1. stannite copper cadmium tin sulfide, temperature: 300, doping: 20: r²SCAN with spin-orbit coupling inertial (conductivity) effective mass at 300 K with 10²⁰ electrons/cm³ 0.29 m_e, (S²σ)_max for electron doping (CRTA, τ = 10 fs, T = 300 K) 1.0 μW/(cm K²), doping-optimised n-type power factor along the most favourable axis at 300 K for a 10 fs scattering time 1.2 μW/(cm K²), conductivity effective mass at a hole concentration of 10²⁰ cm⁻³ and 300 K 1.06 m_e, peak thermoelectric power factor (PF) for holes at 300 K with a constant relaxation time of 10 fs 16.0 μW/(cm K²), maximum p-type power factor along the best axis at 300 K (τ = 10 fs) 17.1 μW/(cm K²)